Calculated properties

At the r2SCAN+rVV10 with HSE06 band edges level, HfSiS (001) (P4/nmm) on GdTaO4 (11-1) (P2/c) (remark: this method failed a lab check: a barrier's change between two metals on one substrate; 4f levels left out) shows an electron Schottky barrier of 2.05 eV and a hole Schottky barrier of 3.55 eV.
According to r2SCAN+rVV10 with HSE06 band edges, Ni (111)/ZrO2 (−111) (baddeleyite type) has an electron Schottky barrier of 1.68 eV. When Ni on ZrO2 is measured, the Schottky barrier for electrons is 3.2 eV (ALD film on (100) Si, internal photoemission).
According to r2SCAN with hybrid band edges, amorphous Zr0.8Ca0.2O1.8 on 4H-SiC (remark: a learned potential made the glass; this method failed a lab check: barrier for electrons) has a ΔE_c (insulator relative to the semiconductor) of 0.526 eV.
At the r2SCAN+rVV10 with HSE06 band edges level, Ibam Ti6Ge5(011) on P4mm PbTiO3(210) (remark: this method failed a lab check: a barrier's change between two metals on one substrate) shows an electron Schottky barrier of 0.48 eV and a hole Schottky barrier of 2.37 eV.